{"formula": "monoclinic Hf₃Zn₄Al₂", "sg": "C2/m", "xc": "r2SCAN", "reflectivity at 450 nm [%]": 43, "reflectivity at 550 nm [%]": 47, "reflectivity at 633 nm [%]": 50, "reflectivity at 650 nm [%]": 50}
{"formula": "tetragonal SrCaCu₂F₈", "sg": "I422", "xc": "SevenNet-0 (machine-learned potential)", "K0 [GPa]": 69}
{"formula": "K2CaTiS4", "sg": "P2/m", "xc": "vdW-DF2", "mh* (harmonic average over directions) [m_0]": 0.529}
{"formula": "Al2Ge2O7", "sg": "C2/c", "xc": "r2SCAN", "average linear thermal expansion coefficient at 1300 K [ppm/K]": 4.9}
{"formula": "monoclinic TlIn₂UTe₄", "sg": "P2/m", "xc": "HSE06", "calculated energy gap [eV]": 0.00}
{"formula": "rhombohedral Ti₂C", "sg": "R3̄m", "xc": "r2SCAN", "mean Bader atomic volume of titanium [Å^3]": 12.8, "mean Bader atomic volume of carbon [Å^3]": 14.0}
{"formula": "trigonal LiInMo₃O₈", "sg": "P3m1", "case": "substitutional N impurity at the O site (NO), site 3d at 0.5 0.5 0.32", "xc": "r2SCAN with HSE06 band edges", "(+/0) donor level above the valence band [eV]": 0.61, "(+/0) donor level below the conduction band [eV]": 2.07, "(0/−) acceptor level above the valence band [eV]": 1.14, "(0/−) acceptor level below the conduction band [eV]": 1.54}
{"formula": "trigonal MgInMoF₆", "sg": "P3̄1c", "xc": "r2SCAN+U", "second-order elastic constant C11 [GPa]": 73.6, "second-order elastic constant C12 [GPa]": 42.2, "second-order elastic constant C13 [GPa]": 26.1, "second-order elastic constant C33 [GPa]": 38.1, "second-order elastic constant C44 [GPa]": 10.4, "second-order elastic constant C15 [GPa]": 3.1}